| Compound | Symmetry | Case | Theory | Remark | Result | lab value |
|---|---|---|---|---|---|---|
| SrMnBiF | P4/nmm | - | r²SCAN | - | ρ 6.67 g/cm³; E_hull (compound itself excluded from the hull) -31 meV atom⁻¹; atomization energy per atom 3.97 eV atom⁻¹ | - |
| BeTe | F-43m | - | LDA | - | calculated minimum direct band gap 3.573 eV | smallest direct gap = 4.1 eV (298 K) |
| HgNbS2 | Pmc21 | - | r²SCAN+rVV10 | - | ρ 6.93 g/cm³; atomization energy per atom 4.36 eV atom⁻¹; total density of states (TDOS) at E_F 0.499 per eV per atom | - |
| UAg2Ge2 | I4/mmm | - | GGA-PBE | - | average volume per atom 20.0 Å³ per atom | - |
| AlSb | - | under uniaxial strain of +0.5% in the [111] direction | GW (G₀W₀@PBE) | - | calculated minimum direct band gap 2.239 eV | unstrained AlSb (zincblende, F-43m): smallest direct gap = 2.3 eV (0 K, at zone centre) |
| Zn2Fe9GaO16 | Pm | - | r²SCAN+U | - | heat of formation -1.71 eV atom⁻¹ | - |
| MnVSe2 | Pnnm | - | r²SCAN | - | ρ 5.71 g/cm³; E_hull (compound itself excluded from the hull) 17 meV atom⁻¹; atomization energy per atom 4.22 eV atom⁻¹ | - |
| BaLaMnO4 | I4mm | - | r²SCAN | - | maximum local magnetic moment 3.06 μ_B; saturation magnetization 0.00 T; energy by which FM order is favored over the best competing order -12 meV per magnetic atom | - |
| KO3Br | R3m | (0001) plane strained biaxially by +3.6%, remaining dimensions unchanged | GGA-PBEsol | - | calculated minimum direct band gap 3.795 eV | - |
| Ca3Pt | Pnma | - | r²SCAN | - | total magnetic moment per atom 0.00 μ_B/atom | - |
| K2OsCl4F2 | I4/mmm | - | r²SCAN+rVV10 | - | maximum local magnetic moment 0.94 μ_B; saturation magnetization 0.00 T; energy by which FM order is favored over the best competing order -6 meV per magnetic atom | - |
| YInN2 | R-3m | - | GGA-PBEsol | without LO-TO splitting | ω_max(Γ) 569 cm-1 | - |